First-principles data

r2SCAN run on LiSr₂AgP₂ (P6̄m2, #187) finished: volume = 22.8 Å³/atom